1. InAu₆Cu₅ [P2/m]: DFT (r2SCAN) unscreened intraband plasma energy 7.80 eV, minimum unscreened ħω_p over polarizations 7.58 eV, plasmonic FOM (−Re ε/Im ε) at 633 nm 2.2, α_s (opaque sample) 20 %, luminous transmittance of a 10 nm thick film 47 %, width of the hyperbolic frequency range 0.00 eV
2. Mg2Rh3Ge [P-3m1]: DFT (r2SCAN) unscreened intraband plasma energy 4.64 eV, minimum unscreened ħω_p over polarizations 3.93 eV, energy of the lowest-lying plasmon 18.74 eV, α_s (opaque sample) 44 %, luminous transmittance of a 10 nm thick film 27 %, width of the hyperbolic frequency range 0.00 eV